Sc₃NbP₂ (#26) by r2SCAN → maximum zone-center phonon frequency without the nonanalytic correction 379 cm-1, wavenumber of the softest optical phonon 109 cm-1, root-mean-square vibrational frequency 237 cm-1
Ruddlesden–Popper Li₂SrNb₂O₇ (#63) by r2SCAN → maximum zone-center phonon frequency without the nonanalytic correction 886 cm-1
BaC4O4 (I4/mcm) by r2SCAN+rVV10 → maximum zone-center phonon frequency without the nonanalytic correction 1823 cm-1, Raman efficiency of the most intense line between 120 and 400 cm⁻¹ 293.6 10⁻⁹ per cm and steradian, area of the dominant Raman band in the 120–400 cm⁻¹ window normalised to the whole-spectrum area 29 %, Raman efficiency summed over all non-longitudinal modes between 120 and 400 cm⁻¹ 681.0 10⁻⁹ per cm and steradian